DFT results

Hf<sub>2</sub>BiAs (R3m, rhombohedral) by r²SCAN → nearest neighbours (Hf–As) 2.64 Å, nearest neighbours (Hf–Bi) 3.00 Å
NbCu<sub>7</sub> (Fm-3m, cubic) by r²SCAN → shear modulus 58 GPa, Young's modulus 155 GPa
BaScAuS<sub>3</sub> (P2<sub>1</sub>/m, monoclinic), neutral gold vacancy, pure-element reservoirs, 48-atom supercell by r2SCAN+SOC (remark: doubtful: it includes the strain energy of another functional's geometry) → formation energy -0.7 eV
K2Ca2(CO3)3 (R3) by r²SCAN → electron Frohlich coupling 4.24, electron polaron binding 203 meV, electron polaron mass 2.0 m_e, hole Frohlich coupling 13.8, mean longitudinal polar phonon 45 meV
non-crystalline Fe<sub>69</sub>B<sub>31</sub> by r²SCAN (remark: a learned potential made the glass) → density 7.12 g/cm³
La5Si3 on Si(111), with segregated S by r²SCAN → interface energy -0.87 J/m²
I4/mmm WSi2(001) on I-4 ZnAl2Te4(100) by r2SCAN+rVV10 (remark: this method failed a lab check: work of separation) → work of separation 0.512 J/m²
CuSe<sub>2</sub>Br (P2<sub>1</sub>/c, monoclinic) by r2SCAN+rVV10 (remark: without LO-TO splitting) → highest zone-center phonon frequency 278 cm-1
NaAgFeF<sub>6</sub> (P4<sub>2</sub>nm, tetragonal) by r2SCAN+U → volume 13 Å³/atom
Sc<sub>2</sub>CoGaC (P4/mmm, tetragonal) by r2SCAN with spin–orbit coupling → orbital moments (spins along c, Sc) 0.002 μB, orbital moments (spins along c, Co) 0.072 μB, orbital moments (spins along c, C) -0.002 μB, orbital moments (spins along a, Sc) -0.001 μB, orbital moments (spins along a, Co) 0.050 μB, orbital moments (spins along a, C) 0.003 μB
Ca<sub>2</sub>Pd<sub>3</sub>ZnSi<sub>4</sub> (P-4m2, tetragonal) by r²SCAN → field gradient Vzz (Ca) 1.29 ×10²¹ V/m², field gradient's asymmetry (Ca) 0.34, quadrupole coupling size (Ca) 1.27 MHz, highest NQR line (Ca) 0.268 MHz, field gradient Vzz (Zn) -1.19 ×10²¹ V/m², field gradient's asymmetry (Zn) 0.00
amorphous As32Ge24Te44 by r2SCAN+rVV10 (remark: a learned potential made the glass; this method failed its lab check; its conductivities tend to be low) → Allen-Feldman thermal conductivity (100 K) 0.130 W/(m K), Allen-Feldman thermal conductivity (150 K) 0.136 W/(m K), Allen-Feldman thermal conductivity (200 K) 0.138 W/(m K), Allen-Feldman thermal conductivity (250 K) 0.139 W/(m K), Allen-Feldman thermal conductivity (400 K) 0.141 W/(m K), Allen-Feldman thermal conductivity (500 K) 0.141 W/(m K)